First-principles data

crystal; space group; case; theory; remark; result
ZnBe2Se3; Cc, No. 9; Li replacing Zn, at the defect's most favorable μ limit; r2SCAN with HSE06 band edges; -; "formation energy E_f of the defect with charge 0 for a Fermi level at the top of the valence band 1.31 eV; formation energy E_f of the defect with charge -1 for a Fermi level at the top of the valence band 1.41 eV"
CdZn3Se4; Amm2, No. 38; Al replacing Zn, Wyckoff 4e, fractional coordinates (0.5, 0.25, 0.25), defect formation energy minimized over allowed chemical potentials; r2SCAN+rVV10 with HSE06 band edges; -; "formation energy E_f of the defect with charge +1 for a Fermi level at the top of the valence band -1.27 eV; formation energy E_f of the defect with charge 0 for a Fermi level at the top of the valence band 0.74 eV"
Sc11Nb3O24; P1, No. 1; Sc interstitial, at the defect's most favorable μ limit; r2SCAN with HSE06 band edges; -; "formation energy E_f of the defect with charge +3 for a Fermi level at the top of the valence band -6.92 eV; formation energy E_f of the defect with charge +2 for a Fermi level at the top of the valence band -3.54 eV"
BiZn2VO6; P-1; F on O's site, site 2i at 0.36 0.19 0.49, in the growth that favours it most; r2SCAN with HSE06 band edges; further charges may be stable; "formation energy E_f of the defect with charge +1 for a Fermi level at the top of the valence band -2.13 eV; formation energy E_f of the defect with charge 0 for a Fermi level at the top of the valence band 1.08 eV"
Ga8As7P; F-43m, No. 216; missing Ga atom, Wyckoff 16e, fractional coordinates (0.13, 0.13, 0.13), defect formation energy minimized over allowed chemical potentials; r2SCAN with HSE06 band edges; -; "formation energy E_f of the defect with charge -2 for a Fermi level at the top of the valence band 3.83 eV; formation energy E_f of the defect with charge -3 for a Fermi level at the top of the valence band 4.56 eV"
Cd4Te3Se; R3m, No. 160; Eu replacing Cd, under growth conditions most conducive to the defect, on the 3a site at (0, 0, 0.74); r2SCAN+rVV10 with HSE06 band edges; further charges may be stable; "formation energy E_f of the defect with charge 0 for a Fermi level at the top of the valence band 1.59 eV; formation energy E_f of the defect with charge -1 for a Fermi level at the top of the valence band 3.77 eV"
1:2 ordered perovskite barium magnesium niobate; -; K replacing Ba, defect at 2d (1/3, 2/3, 0.33), optimal synthesis conditions for its formation; r2SCAN with HSE06 band edges; -; "formation energy E_f of the defect with charge +1 for a Fermi level at the top of the valence band 1.26 eV; formation energy E_f of the defect with charge -1 for a Fermi level at the top of the valence band 1.99 eV"
tetragonal perovskite strontium hafnate; -; Sr interstitial, at the defect's most favorable μ limit; r2SCAN with HSE06 band edges; The perfect crystal gains by a distortion that a defect or a carrier set off in another calculation, so it is probably unstable at 0 K, and these numbers are for the undistorted form; formation energy E_f of the defect with charge +2 for a Fermi level at the top of the valence band -2.69 eV
Cs2Sn(NH2)6; P-3, No. 147; Al replacing Sn, in equilibrium with the host's decomposition products; r2SCAN+rVV10 with HSE06 band edges; -; "formation energy E_f of the defect with charge +1 for a Fermi level at the top of the valence band 0.18 eV; formation energy E_f of the defect with charge 0 for a Fermi level at the top of the valence band 1.84 eV; formation energy E_f of the defect with charge -1 for a Fermi level at the top of the valence band 4.23 eV"
4H-silicon carbide; -; Si-on-C antisite, under growth conditions most conducive to the defect, on the 2a site at (0, 0, 0.19); r2SCAN with HSE06 band edges; -; "formation energy E_f of the defect with charge +3 for a Fermi level at the top of the valence band 3.99 eV; formation energy E_f of the defect with charge +2 for a Fermi level at the top of the valence band 4.00 eV; formation energy E_f of the defect with charge +1 for a Fermi level at the top of the valence band 3.17 eV; formation energy E_f of the defect with charge 0 for a Fermi level at the top of the valence band 3.72 eV"
Fr2ZrW3O12; C2, No. 5; N replacing O, growth environment most conducive to this defect, lattice site 4c (0.13, 0.69, 0.69); r2SCAN with HSE06 band edges; -; "formation energy E_f of the defect with charge +3 for a Fermi level at the top of the valence band -3.37 eV; formation energy E_f of the defect with charge +2 for a Fermi level at the top of the valence band -1.77 eV; formation energy E_f of the defect with charge 0 for a Fermi level at the top of the valence band 2.44 eV; formation energy E_f of the defect with charge -1 for a Fermi level at the top of the valence band 4.25 eV"
tetragonal zinc diphosphide; -; missing Zn atom, at the defect's most favorable μ limit; r2SCAN with HSE06 band edges; further charges may be stable; "formation energy E_f of the defect with charge +2 for a Fermi level at the top of the valence band 3.26 eV; formation energy E_f of the defect with charge -1 for a Fermi level at the top of the valence band 3.14 eV; formation energy E_f of the defect with charge -2 for a Fermi level at the top of the valence band 4.17 eV"
Ba5Si2N6; P212121, No. 19; O replacing N, 4a position, fractional coordinates 0.14, 0.56, 0.56, equilibrated with the crystal's decomposition phases; r2SCAN with HSE06 band edges; -; formation energy E_f of the defect with charge +1 for a Fermi level at the top of the valence band -0.93 eV
La3AgSiS7; P63, No. 173; missing La atom, at the defect's most favorable μ limit; r2SCAN with HSE06 band edges; further charges may be stable; "formation energy E_f of the defect with charge +3 for a Fermi level at the top of the valence band 1.15 eV; formation energy E_f of the defect with charge +1 for a Fermi level at the top of the valence band 1.71 eV; formation energy E_f of the defect with charge -1 for a Fermi level at the top of the valence band 3.58 eV; formation energy E_f of the defect with charge -2 for a Fermi level at the top of the valence band 4.50 eV; formation energy E_f of the defect with charge -3 for a Fermi level at the top of the valence band 5.79 eV"
AgAlTe2; I-42d; interstitial Te, in the growth that favours it most; r2SCAN+rVV10 with HSE06 band edges; further charges may be stable; "formation energy E_f of the defect with charge +2 for a Fermi level at the top of the valence band 1.64 eV; formation energy E_f of the defect with charge +1 for a Fermi level at the top of the valence band 1.70 eV; formation energy E_f of the defect with charge 0 for a Fermi level at the top of the valence band 2.03 eV; formation energy E_f of the defect with charge -1 for a Fermi level at the top of the valence band 3.91 eV; formation energy E_f of the defect with charge -2 for a Fermi level at the top of the valence band 5.62 eV"
tetradymite (Bi2Te2S); R-3m, No. 166; S interstitial, at the defect's most favorable μ limit; r2SCAN+rVV10 with HSE06 band edges; further charges may be stable; "formation energy E_f of the defect with charge +2 for a Fermi level at the top of the valence band 1.33 eV; formation energy E_f of the defect with charge +1 for a Fermi level at the top of the valence band 1.49 eV; formation energy E_f of the defect with charge 0 for a Fermi level at the top of the valence band 1.56 eV; formation energy E_f of the defect with charge -2 for a Fermi level at the top of the valence band 3.71 eV"